DFT results

Within r2SCAN, Sr2HgNpO6 [No. 12] is found to have a total magnetic moment per atom of 0.00 μ_B/atom.

Within r2SCAN, HfMnB4 [No. 191] is found to have a reflectance (λ = 450 nm) of 46 %, a reflectance (λ = 550 nm) of 52 %, a reflectance (λ = 633 nm) of 51 % and a reflectance (λ = 650 nm) of 51 %.

Within r2SCAN, MgAg4Ga3 [C2/m] is found to have an absorption cross section per unit volume of a small sphere in water from 400 to 700 nm of 13 μm²/μm³ and an absorption cross section per unit volume of a small sphere in water from 700 to 1350 nm of 1.7 μm²/μm³.

Within r2SCAN, Pd2AsSe [P21/c] is found to have an atomic volume of 18.2 A^3/atom.

YSc2Cu9 [No. 166] was studied in r2SCAN, where its DOS at the Fermi level equals 0.64 per eV per atom.

A Se_i center in Bi4Se3S3 [No. 26] was studied in HSE06, where its transition level ε(0/2+) measured from the VBM equals 0.87 eV and its transition level ε(0/2+) measured down from the CBM equals 0.81 eV.

RbKAuSb [No. 40] was studied in r2SCAN+rVV10, where its energy above the hull (EAH) equals 6 meV atom⁻¹, its E_coh equals 2.66 eV/atom, its calculated density equals 5.29 g/cc and its formation energy with SOC equals -0.567 eV/atom.

Within PBEsol, CuCrTe2 [R-3m] (at 4 GPa) is found to have an a of 3.712 Å, a cell parameter along the c axis of 23.39 Å, a calculated density of 6.617 g/cc, an average nearest-neighbor distance of 2.451 Å, a shortest Cu–neighbor distance in the first coordination shell of 2.396 Å and a maximum first-shell bond length around copper of 2.396 Å.

Ba3In2O5Se [No. 123] was studied in HSE06+SOC, where its intrinsic carrier concentration n_i at T = 900 K equals 1.4e+16 cm⁻³.

A neutral V_Ti center (site 1 of 2) in ZrTi3O8 [No. 115] (relative to the pure elements, supercell of 48 atoms) was studied in PBEsol, where its formation energy E_f equals 16.23 eV.

Within r2SCAN, Sr2Zn7Ga [P-4m2] is found to have a wavelength of the reflectance dip of 400 nm and a reflectance at the dip minimum of 46 %.

Within MACE-MPA-0 (machine-learned potential), Sc2SbSe [No. 166] (constrained to the Sc2SbTe lattice) is found to have a stiffness matrix element C44 of 32.66 GPa, a Poisson's ratio from the Hill-averaged bulk and shear moduli of 0.205, an isotropic aggregate V_P of 4.051 km s⁻¹, a S-wave velocity of the polycrystalline material of 2.468 km s⁻¹ and a Debye temperature (elastic) of 274.8 K.

Ca2InSi [No. 11] was studied in r2SCAN, where its imaginary dielectric function ε_2 (interband only) at 0.5 eV equals 4.5, its imaginary dielectric function ε_2 (interband only) at 0.75 eV equals 3.9, its imaginary dielectric function ε_2 (interband only) at 1 eV equals 7.7, its imaginary dielectric function ε_2 (interband only) at 1.25 eV equals 11, its imaginary dielectric function ε_2 (interband only) at 1.5 eV equals 13 and its imaginary dielectric function ε_2 (interband only) at 2 eV equals 18.

Within r2SCAN, Sr2RuGa6 [No. 164] is found to have a hyperbolic bandwidth of 0.00 eV and a ⟨ε_2^inter⟩ (800–2500 nm) of 56.

Within r2SCAN+rVV10, NiGeSe3 [No. 12] (temp. 600 K) is found to have a median velocity of phonons carrying heat along the worst-conducting direction of 0.87 km s⁻¹ and a median τ of heat-carrying phonons along the direction of lowest κ of 12 ps.

Within r2SCAN+SOC, electrons in BaNb2O3(PO4)2 [R-3m] is found to have a Seebeck coefficient at 900 K and a carrier concentration of 1e+18 cm⁻³ of -784 uV/K, a Seebeck coefficient at 900 K and a carrier concentration of 1e+19 cm⁻³ of -586 uV/K, a Seebeck coefficient at 900 K and a carrier concentration of 1e+20 cm⁻³ of -391 uV/K and a Seebeck coefficient at 900 K and a carrier concentration of 1e+21 cm⁻³ of -210 uV/K.

carbon tetrabromide [No. 121] (P = 2 GPa) was studied in HSE06+BSE, where its binding energy of the lowest Q = 0 exciton equals 1.355 eV and its RI at 589 nm (incl. excitons) equals 2.096. In experiments on CBr4 (monoclinic, C2/c) at ambient pressure, the refractive index is 1.713 (at 589 nm, middle principal value).

Within r2SCAN, Ca3Au4Al7 [No. 12] is found to have an atomic volume of 19.5 A^3/atom.

Within r2SCAN+U, Sr6InCr(BO3)6 [No. 148] (temp. 300 K) is found to have a κ_L ∥ a (within one 100 nm grain) of 2.0 W m-1 K-1, a phonon thermal conductivity in the b direction inside one 100 nm grain of 2.0 W m-1 K-1 and a c-axis lattice thermal conductivity of a single 100 nm grain of 2.3 W m-1 K-1.

a-IZO (Zn:In = 59:41) was studied in r2SCAN+rVV10 (remark: a learned potential made the glass), where its average In Born effective charge Z* equals 3.18 e, its average O Born effective charge Z* equals -2.11 e and its average Zn Born effective charge Z* equals 2.11 e.

Within r2SCAN+U, trirutile Ta2VO6 is found to have an a-axis thermal pressure coefficient at 300 K of 2.1 MPa/K, a temperature derivative of thermal pressure in the b direction at 300 K of 2.1 MPa/K and a thermal pressure coefficient along the c axis at 300 K of 3.7 MPa/K.

Ba5Ti2N6 [P-1] was studied in r2SCAN, where its max. phonon frequency equals 783 cm-1, its average phonon frequency ⟨ω⟩ equals 265 cm-1, its Debye temperature from the mean lattice vibrational frequency equals 509 K, its largest gap in the phonon spectrum equals 72 cm-1, its zero-point vibrational energy equals 49.3 meV atom⁻¹ and its specific heat capacity at constant volume c_V (T = 298 K) equals 0.315 J g⁻¹ K⁻¹.

CrIrSe4 [No. 14] was studied in r2SCAN, where its intraband plasma frequency equals 2.32 eV, its root mean square (RMS) electron velocity on the Fermi surface equals 3.16 ×10⁵ m/s, its ρ_0λ product equals 31.4 ×10⁻¹⁶ Ω m², its min. plasma freq. equals 2.02 eV, its max. plasma freq. equals 2.62 eV and its ρλ product along the best axis equals 27.4 ×10⁻¹⁶ Ω m².

Within r2SCAN+rVV10, ZrZnBi2 [Pnma] is found to have a total magnetic moment per atom of 0.00 μ_B/atom.